DFT results

Formula & Symmetry & Functional & Remark & Result \\
\hline
Ta$_2$Pd$_9$Au & P4/mmm & r2SCAN meta-GGA & - & bulk modulus 201 GPa \\
amorphous Si$_{0.61}$B$_{0.2}$Ge$_{0.19}$O$_{1.9}$ & - & r2SCAN meta-GGA & a learned potential made the glass & static dielectric constant 4.012 \\